Simulation summary

CaAgAs in No. 189; HSE06 + SOC; intrinsic conductivity per unit relaxation time (σ/τ) at T = 300 K 0.61 ×10¹⁸ per Ω m s; intrinsic conductivity per unit relaxation time (σ/τ) at T = 600 K 1.9 ×10¹⁸ per Ω m s; intrinsic conductivity per unit relaxation time (σ/τ) at T = 900 K 3.2 ×10¹⁸ per Ω m s
AgAlSnS4 in No. 74; r2SCAN + SOC (remark: The undoped crystal's own electrons and holes change the coefficient by 10 μV/K or more up to 10¹⁹ per cm³ at 900 K, and the second set's often at heavier doping and lower temperature too. Those values hang on the gap, and on giving electrons and holes the same relaxation time. r2SCAN usually makes a gap too narrow. HSE06 gives these bands a gap of 1.41 eV); intrinsic conductivity per unit relaxation time (σ/τ) at T = 600 K 0.0022 ×10¹⁸ per Ω m s; intrinsic conductivity per unit relaxation time (σ/τ) at T = 900 K 0.063 ×10¹⁸ per Ω m s
Sr2ZnP2 in No. 36; HSE06 + SOC; intrinsic conductivity per unit relaxation time (σ/τ) at T = 900 K 0.00042 ×10¹⁸ per Ω m s
BaGe (barium monogermanide) in No. 63; HSE06 + SOC; intrinsic conductivity per unit relaxation time (σ/τ) at T = 300 K 73 ×10¹⁸ per Ω m s; intrinsic conductivity per unit relaxation time (σ/τ) at T = 600 K 76 ×10¹⁸ per Ω m s; intrinsic conductivity per unit relaxation time (σ/τ) at T = 900 K 80 ×10¹⁸ per Ω m s
Ba2SnSbAs in No. 11; HSE06 + SOC; σ3/τ (undoped, 300 K) 0.0027 ×10¹⁸ per Ω m s; σ3/τ (undoped, 600 K) 0.099 ×10¹⁸ per Ω m s; σ3/τ (undoped, 900 K) 0.38 ×10¹⁸ per Ω m s
LiRh2Si2 in P4/mbm; r2SCAN + SOC (remark: The undoped crystal's own electrons and holes change the coefficient by 10 μV/K or more up to 10²¹ per cm³ at 300 K, up to 10²¹ at 600 K and up to 10²¹ at 900 K, and the second set's often at heavier doping and lower temperature too. Those values hang on the overlap, and on giving electrons and holes the same relaxation time. HSE06 gives these bands no gap); ratio of a-axis electrical conductivity to relaxation time at 300 K without doping 340 ×10¹⁸ per Ω m s; ratio of a-axis electrical conductivity to relaxation time at 600 K without doping 350 ×10¹⁸ per Ω m s; ratio of a-axis electrical conductivity to relaxation time at 900 K without doping 350 ×10¹⁸ per Ω m s; c-axis electrical conductivity per relaxation time σ/τ of the undoped material at 300 K 410 ×10¹⁸ per Ω m s; c-axis electrical conductivity per relaxation time σ/τ of the undoped material at 600 K 410 ×10¹⁸ per Ω m s; c-axis electrical conductivity per relaxation time σ/τ of the undoped material at 900 K 410 ×10¹⁸ per Ω m s
Ca2AuN in Cmcm; HSE06 + SOC; intrinsic conductivity per unit relaxation time (σ/τ) at T = 600 K 48 ×10¹⁸ per Ω m s; intrinsic conductivity per unit relaxation time (σ/τ) at T = 900 K 62 ×10¹⁸ per Ω m s
Hg2CdZnS4 in I-42m; r2SCAN + SOC (remark: The undoped crystal's own electrons and holes change the coefficient by 10 μV/K or more up to 10¹⁸ per cm³ at 900 K, and the second set's often at heavier doping and lower temperature too. Those values hang on the gap, and on giving electrons and holes the same relaxation time. r2SCAN usually makes a gap too narrow. HSE06 gives these bands a gap of 1.38 eV); ratio of a-axis electrical conductivity to relaxation time at 600 K without doping 0.0034 ×10¹⁸ per Ω m s; ratio of a-axis electrical conductivity to relaxation time at 900 K without doping 0.072 ×10¹⁸ per Ω m s; c-axis electrical conductivity per relaxation time σ/τ of the undoped material at 600 K 0.0032 ×10¹⁸ per Ω m s; c-axis electrical conductivity per relaxation time σ/τ of the undoped material at 900 K 0.067 ×10¹⁸ per Ω m s
Ge3Si13 in P1; r2SCAN + SOC (remark: The undoped crystal's own electrons and holes change the coefficient by 10 μV/K or more up to 10¹⁹ per cm³ at 900 K, and the second set's often at heavier doping and lower temperature too. Those values hang on the gap, and on giving electrons and holes the same relaxation time. r2SCAN usually makes a gap too narrow. HSE06 gives these bands a gap of 1.07 eV); intrinsic conductivity per unit relaxation time (σ/τ) at T = 600 K 0.0096 ×10¹⁸ per Ω m s; intrinsic conductivity per unit relaxation time (σ/τ) at T = 900 K 0.19 ×10¹⁸ per Ω m s
Cu2InAlTe4 in No. 121; HSE06 + SOC; intrinsic conductivity per unit relaxation time (σ/τ) at T = 600 K 0.00034 ×10¹⁸ per Ω m s; intrinsic conductivity per unit relaxation time (σ/τ) at T = 900 K 0.016 ×10¹⁸ per Ω m s
GeSb4S7 in No. 11; HSE06 + SOC; intrinsic conductivity per unit relaxation time (σ/τ) at T = 900 K 0.00036 ×10¹⁸ per Ω m s
BaAg2SnSe2S2 in C2; HSE06 + SOC; intrinsic conductivity normalised by the scattering time τ along the axis of highest σ at 600 K 5.6e-05 ×10¹⁸ per Ω m s; intrinsic conductivity normalised by the scattering time τ along the axis of highest σ at 900 K 0.0039 ×10¹⁸ per Ω m s; second-largest eigenvalue of the σ/τ tensor at zero doping and 600 K 4.4e-05 ×10¹⁸ per Ω m s; second-largest eigenvalue of the σ/τ tensor at zero doping and 900 K 0.0031 ×10¹⁸ per Ω m s; σ3/τ (undoped, 600 K) 2.5e-05 ×10¹⁸ per Ω m s; σ3/τ (undoped, 900 K) 0.0018 ×10¹⁸ per Ω m s
antiperovskite Ca3SnO; r2SCAN + SOC (remark: The undoped crystal's own electrons and holes change the coefficient by 10 μV/K or more up to 10¹⁸ per cm³ at 300 K, up to 10¹⁹ at 600 K and up to 10¹⁹ at 900 K, and the second set's often at heavier doping and lower temperature too. Those values hang on the gap, and on giving electrons and holes the same relaxation time. r2SCAN usually makes a gap too narrow. HSE06 gives these bands a gap of 0.23 eV); intrinsic conductivity per unit relaxation time (σ/τ) at T = 300 K 0.64 ×10¹⁸ per Ω m s; intrinsic conductivity per unit relaxation time (σ/τ) at T = 600 K 2.0 ×10¹⁸ per Ω m s; intrinsic conductivity per unit relaxation time (σ/τ) at T = 900 K 3.9 ×10¹⁸ per Ω m s
LaNb7O12 in No. 14; r2SCAN + SOC (remark: The undoped crystal's own electrons and holes change the coefficient by 10 μV/K or more up to 10¹⁹ per cm³ at 600 K and up to 10²⁰ at 900 K, and the second set's often at heavier doping and lower temperature too. Those values hang on the gap, and on giving electrons and holes the same relaxation time. r2SCAN usually makes a gap too narrow. In the DFT code and without spin-orbit coupling, HSE06 gives these bands a gap of 1.21 eV); intrinsic conductivity per unit relaxation time (σ/τ) at T = 300 K 2.1e-05 ×10¹⁸ per Ω m s; intrinsic conductivity per unit relaxation time (σ/τ) at T = 600 K 0.015 ×10¹⁸ per Ω m s; intrinsic conductivity per unit relaxation time (σ/τ) at T = 900 K 0.14 ×10¹⁸ per Ω m s
AgHg2AlSe4 in No. 121; r2SCAN + SOC (remark: The undoped crystal's own electrons and holes change the coefficient by 10 μV/K or more up to 10¹⁹ per cm³ at 600 K and up to 10²⁰ at 900 K, and the second set's often at heavier doping and lower temperature too. Those values, of which some even have their sign reversed, hang on the gap, and on giving electrons and holes the same relaxation time. r2SCAN usually makes a gap too narrow. HSE06 gives these bands a gap of 0.93 eV); intrinsic conductivity per unit relaxation time (σ/τ) at T = 300 K 0.00080 ×10¹⁸ per Ω m s; intrinsic conductivity per unit relaxation time (σ/τ) at T = 600 K 0.12 ×10¹⁸ per Ω m s; intrinsic conductivity per unit relaxation time (σ/τ) at T = 900 K 0.76 ×10¹⁸ per Ω m s
CaMoN3 in No. 12; r2SCAN + SOC (remark: The undoped crystal's own electrons and holes change the coefficient by 10 μV/K or more up to 10¹⁹ per cm³ at 900 K, and the second set's often at heavier doping and lower temperature too. Those values hang on the gap, and on giving electrons and holes the same relaxation time. r2SCAN usually makes a gap too narrow. HSE06 gives these bands a gap of 1.73 eV); intrinsic conductivity per unit relaxation time (σ/τ) at T = 600 K 0.00036 ×10¹⁸ per Ω m s; intrinsic conductivity per unit relaxation time (σ/τ) at T = 900 K 0.022 ×10¹⁸ per Ω m s
Ca3Ge2P4 in No. 14; HSE06 + SOC; intrinsic conductivity per unit relaxation time (σ/τ) at T = 900 K 0.0015 ×10¹⁸ per Ω m s
TaNiB2 in No. 62; HSE06 + SOC; c-axis electrical conductivity per relaxation time σ/τ of the undoped material at 300 K 100 ×10¹⁸ per Ω m s; c-axis electrical conductivity per relaxation time σ/τ of the undoped material at 600 K 100 ×10¹⁸ per Ω m s; c-axis electrical conductivity per relaxation time σ/τ of the undoped material at 900 K 110 ×10¹⁸ per Ω m s
Ca2Sb2O2Se3 in No. 12; r2SCAN + SOC (remark: The undoped crystal's own electrons and holes change the coefficient by 10 μV/K or more up to 10¹⁸ per cm³ at 600 K and up to 10¹⁹ at 900 K, and the second set's often at heavier doping and lower temperature too. Those values hang on the gap, and on giving electrons and holes the same relaxation time. r2SCAN usually makes a gap too narrow. HSE06 gives these bands a gap of 0.63 eV); intrinsic conductivity per unit relaxation time (σ/τ) at T = 300 K 0.00071 ×10¹⁸ per Ω m s; intrinsic conductivity per unit relaxation time (σ/τ) at T = 600 K 0.11 ×10¹⁸ per Ω m s; intrinsic conductivity per unit relaxation time (σ/τ) at T = 900 K 0.75 ×10¹⁸ per Ω m s
InSe3 in No. 1; r2SCAN + SOC (remark: The undoped crystal's own electrons and holes change the coefficient by 10 μV/K or more up to 10¹⁹ per cm³ at 900 K, and the second set's often at heavier doping and lower temperature too. Those values, of which some even have their sign reversed, hang on the gap, and on giving electrons and holes the same relaxation time. r2SCAN usually makes a gap too narrow. HSE06 gives these bands a gap of 1.38 eV); intrinsic conductivity normalised by the scattering time τ along the axis of highest σ at 600 K 0.0026 ×10¹⁸ per Ω m s; intrinsic conductivity normalised by the scattering time τ along the axis of highest σ at 900 K 0.077 ×10¹⁸ per Ω m s; second-largest eigenvalue of the σ/τ tensor at zero doping and 600 K 0.0016 ×10¹⁸ per Ω m s; second-largest eigenvalue of the σ/τ tensor at zero doping and 900 K 0.047 ×10¹⁸ per Ω m s; σ3/τ (undoped, 600 K) 0.00084 ×10¹⁸ per Ω m s; σ3/τ (undoped, 900 K) 0.025 ×10¹⁸ per Ω m s
Mg2AuGaSe4 in I-42m; r2SCAN + SOC (remark: The undoped crystal's own electrons and holes change the coefficient by 10 μV/K or more up to 10¹⁸ per cm³ at 900 K, and the second set's often at heavier doping and lower temperature too. Those values hang on the gap, and on giving electrons and holes the same relaxation time. r2SCAN usually makes a gap too narrow. HSE06 gives these bands a gap of 1.85 eV); intrinsic conductivity per unit relaxation time (σ/τ) at T = 900 K 0.0042 ×10¹⁸ per Ω m s
BeZnSn2As4 in No. 82; r2SCAN + SOC (remark: The undoped crystal's own electrons and holes change the coefficient by 10 μV/K or more up to 10¹⁸ per cm³ at 900 K, and the second set's often at heavier doping and lower temperature too. Those values hang on the gap, and on giving electrons and holes the same relaxation time. r2SCAN usually makes a gap too narrow. HSE06 gives these bands a gap of 1.09 eV); ratio of a-axis electrical conductivity to relaxation time at 600 K without doping 0.0035 ×10¹⁸ per Ω m s; ratio of a-axis electrical conductivity to relaxation time at 900 K without doping 0.079 ×10¹⁸ per Ω m s; c-axis electrical conductivity per relaxation time σ/τ of the undoped material at 600 K 0.0024 ×10¹⁸ per Ω m s; c-axis electrical conductivity per relaxation time σ/τ of the undoped material at 900 K 0.051 ×10¹⁸ per Ω m s
Sr2Ca2Bi2O in I4/mmm; HSE06 + SOC; intrinsic conductivity per unit relaxation time (σ/τ) at T = 600 K 0.0020 ×10¹⁸ per Ω m s; intrinsic conductivity per unit relaxation time (σ/τ) at T = 900 K 0.042 ×10¹⁸ per Ω m s
Ca2Bi2O2Se3 in No. 12; HSE06 + SOC; intrinsic conductivity normalised by the scattering time τ along the axis of highest σ at 600 K 0.00077 ×10¹⁸ per Ω m s; intrinsic conductivity normalised by the scattering time τ along the axis of highest σ at 900 K 0.037 ×10¹⁸ per Ω m s; second-largest eigenvalue of the σ/τ tensor at zero doping and 600 K 0.00065 ×10¹⁸ per Ω m s; second-largest eigenvalue of the σ/τ tensor at zero doping and 900 K 0.031 ×10¹⁸ per Ω m s; σ3/τ (undoped, 600 K) 9.7e-05 ×10¹⁸ per Ω m s; σ3/τ (undoped, 900 K) 0.0049 ×10¹⁸ per Ω m s
AgAsS in No. 62; HSE06 + SOC; intrinsic conductivity per unit relaxation time (σ/τ) at T = 300 K 1.9e-05 ×10¹⁸ per Ω m s; intrinsic conductivity per unit relaxation time (σ/τ) at T = 600 K 0.018 ×10¹⁸ per Ω m s; intrinsic conductivity per unit relaxation time (σ/τ) at T = 900 K 0.23 ×10¹⁸ per Ω m s
Ge3As2P in No. 12; HSE06 + SOC; intrinsic conductivity per unit relaxation time (σ/τ) at T = 600 K 0.00062 ×10¹⁸ per Ω m s; intrinsic conductivity per unit relaxation time (σ/τ) at T = 900 K 0.028 ×10¹⁸ per Ω m s
Ba2Zn2O2TeSe in No. 156; r2SCAN + SOC; ratio of a-axis electrical conductivity to relaxation time at 600 K without doping 4.4e-05 ×10¹⁸ per Ω m s; ratio of a-axis electrical conductivity to relaxation time at 900 K without doping 0.0037 ×10¹⁸ per Ω m s; c-axis electrical conductivity per relaxation time σ/τ of the undoped material at 600 K 2.7e-06 ×10¹⁸ per Ω m s; c-axis electrical conductivity per relaxation time σ/τ of the undoped material at 900 K 0.00017 ×10¹⁸ per Ω m s
CsAuCl4 (cesium tetrachloroaurate) in No. 15; r2SCAN + SOC; intrinsic conductivity per unit relaxation time (σ/τ) at T = 900 K 5.5e-05 ×10¹⁸ per Ω m s
Ta3Ru5B2 in P4/mbm; HSE06 + SOC; ratio of a-axis electrical conductivity to relaxation time at 300 K without doping 21 ×10¹⁸ per Ω m s; ratio of a-axis electrical conductivity to relaxation time at 600 K without doping 20 ×10¹⁸ per Ω m s; ratio of a-axis electrical conductivity to relaxation time at 900 K without doping 21 ×10¹⁸ per Ω m s; c-axis electrical conductivity per relaxation time σ/τ of the undoped material at 300 K 470 ×10¹⁸ per Ω m s; c-axis electrical conductivity per relaxation time σ/τ of the undoped material at 600 K 460 ×10¹⁸ per Ω m s; c-axis electrical conductivity per relaxation time σ/τ of the undoped material at 900 K 460 ×10¹⁸ per Ω m s
ordered Na0.5Li1.5Si3 in No. 62; r2SCAN + SOC (remark: The undoped crystal's own electrons and holes change the coefficient by 10 μV/K or more up to 10¹⁸ per cm³ at 300 K, up to 10¹⁹ at 600 K and up to 10²⁰ at 900 K, and the second set's often at heavier doping and lower temperature too. Those values hang on the gap, and on giving electrons and holes the same relaxation time. r2SCAN usually makes a gap too narrow. HSE06 gives these bands a gap of 0.47 eV); intrinsic conductivity per unit relaxation time (σ/τ) at T = 300 K 0.016 ×10¹⁸ per Ω m s; intrinsic conductivity per unit relaxation time (σ/τ) at T = 600 K 0.53 ×10¹⁸ per Ω m s; intrinsic conductivity per unit relaxation time (σ/τ) at T = 900 K 2.0 ×10¹⁸ per Ω m s
HgCd2S3 in No. 36; r2SCAN + SOC (remark: The undoped crystal's own electrons and holes change the coefficient by 10 μV/K or more up to 10¹⁸ per cm³ at 900 K, and the second set's often at heavier doping and lower temperature too. Those values hang on the gap, and on giving electrons and holes the same relaxation time. r2SCAN usually makes a gap too narrow. HSE06 gives these bands a gap of 1.60 eV); intrinsic conductivity per unit relaxation time (σ/τ) at T = 600 K 0.00025 ×10¹⁸ per Ω m s; intrinsic conductivity per unit relaxation time (σ/τ) at T = 900 K 0.013 ×10¹⁸ per Ω m s
MoCoB in Pnma; HSE06 + SOC; intrinsic conductivity per unit relaxation time (σ/τ) at T = 300 K 100 ×10¹⁸ per Ω m s; intrinsic conductivity per unit relaxation time (σ/τ) at T = 600 K 110 ×10¹⁸ per Ω m s; intrinsic conductivity per unit relaxation time (σ/τ) at T = 900 K 120 ×10¹⁸ per Ω m s